DFT results

AgCu₂I₄ in I4̄ was studied in PBEsol, where its lowest optical-branch frequency at the BZ center (negative for an imaginary mode) equals 41.46 1/cm.